Calculated properties

* Bi3ScTi3O12 (Pc): r²SCAN average Bader volume of Bi 17.6 Å^3, average Bader volume of Sc 8.7 Å^3, average Bader volume of Ti 7.1 Å^3, average Bader volume of O 12.8 Å^3
* Cs4CaNi3F12 (R-3m): r²SCAN+U average Bader volume of Cs 31.7 Å^3, average Bader volume of Ca 11.6 Å^3, average Bader volume of Ni 8.8 Å^3, average Bader volume of F 14.3 Å^3
* Na5YbTaP4 (Cc): r²SCAN average Bader volume of Na 10.5 Å^3, average Bader volume of Yb 18.0 Å^3, average Bader volume of Ta 16.2 Å^3, average Bader volume of P 43.1 Å^3
* SrCo2(PO4)2 (P-1): r²SCAN+U average Bader volume of Sr 17.1 Å^3, average Bader volume of Co 11.5 Å^3, average Bader volume of P 2.8 Å^3, average Bader volume of O 16.1 Å^3
* YbV4O8 (P21/c): r²SCAN+U average Bader volume of Yb 12.3 Å^3, average Bader volume of V 7.6 Å^3, average Bader volume of O 12.3 Å^3
* EuAl4 (I4/mmm): r²SCAN average Bader volume of Eu 21.1 Å^3, average Bader volume of Al 20.2 Å^3
* ScCu4Zn2 (I4/mmm): r²SCAN average Bader volume of Sc 11.2 Å^3, average Bader volume of Cu 14.6 Å^3, average Bader volume of Zn 12.8 Å^3
* VPd8In2 (C2/m): r²SCAN average Bader volume of V 10.5 Å^3, average Bader volume of Pd 16.5 Å^3, average Bader volume of In 14.9 Å^3
* SrCu3P2 (C2/m): r²SCAN average Bader volume of Sr 17.6 Å^3, average Bader volume of Cu 12.5 Å^3, average Bader volume of P 20.6 Å^3
* La3YSe6 (P21/c): r²SCAN+rVV10 average Bader volume of La 22.4 Å^3, average Bader volume of Y 14.8 Å^3, average Bader volume of Se 35.5 Å^3
* BiMn2I8 (C2/m): r²SCAN+U+rVV10 average Bader volume of Bi 24.5 Å^3, average Bader volume of Mn 16.3 Å^3, average Bader volume of I 51.2 Å^3
* SrMg5Au2 (Immm): r²SCAN average Bader volume of Sr 21.9 Å^3, average Bader volume of Mg 12.0 Å^3, average Bader volume of Au 53.8 Å^3
* Zn2InVO6 (C2/c): r²SCAN average Bader volume of Zn 10.5 Å^3, average Bader volume of In 12.2 Å^3, average Bader volume of V 7.3 Å^3, average Bader volume of O 13.8 Å^3
* La5Rh2In2 (Cmce): r²SCAN average Bader volume of La 25.6 Å^3, average Bader volume of Rh 28.2 Å^3, average Bader volume of In 40.7 Å^3
* strontium niobium gallium silicate (Sr3Ga3NbSi2O14) (P321): r²SCAN average Bader volume of Sr 17.1 Å^3, average Bader volume of Ga 8.1 Å^3, average Bader volume of Nb 8.8 Å^3, average Bader volume of Si 2.9 Å^3, average Bader volume of O 15.2 Å^3
* Sr2Pt3Ga4Sn (P-4m2): r²SCAN average Bader volume of Sr 18.2 Å^3, average Bader volume of Pt 27.1 Å^3, average Bader volume of Ga 16.3 Å^3, average Bader volume of Sn 23.7 Å^3
* YZrIr2Ga4 (Amm2): r²SCAN average Bader volume of Y 14.3 Å^3, average Bader volume of Zr 14.9 Å^3, average Bader volume of Ir 23.6 Å^3, average Bader volume of Ga 15.6 Å^3
* BaNiCrS3 (Cmcm): r²SCAN average Bader volume of Ba 24.9 Å^3, average Bader volume of Ni 11.5 Å^3, average Bader volume of Cr 10.5 Å^3, average Bader volume of S 24.3 Å^3
* Ca2FeReO6 (P21/c): r²SCAN+U average Bader volume of Ca 11.3 Å^3, average Bader volume of Fe 8.9 Å^3, average Bader volume of Re 9.3 Å^3, average Bader volume of O 12.6 Å^3
* La2Ir7Al12 (P-6): r²SCAN average Bader volume of La 20.9 Å^3, average Bader volume of Ir 32.5 Å^3, average Bader volume of Al 6.5 Å^3
* Ba3Nb2O2(PO4)4 (P-1): r²SCAN average Bader volume of Ba 25.5 Å^3, average Bader volume of Nb 9.1 Å^3, average Bader volume of P 2.8 Å^3, average Bader volume of O 16.7 Å^3
* MgAg2In2 (Pmmn): r²SCAN average Bader volume of Mg 7.0 Å^3, average Bader volume of Ag 25.1 Å^3, average Bader volume of In 25.0 Å^3
* Ti2CoCu (P4/mmm): r²SCAN average Bader volume of Ti 10.5 Å^3, average Bader volume of Co 17.4 Å^3, average Bader volume of Cu 17.3 Å^3
* MnFe2 (Cmcm): r²SCAN average Bader volume of Mn 12.6 Å^3, average Bader volume of Fe 13.3 Å^3